According to r²SCAN, the Pt5Ti3(011) surface (No. 72) has a γ_surf of 2.0 J/m². At the GGA-PBE level, the (0001) surface of LaZrRe4 (P-3m1) (another cut) shows a γ_surf of 1.4 J/m².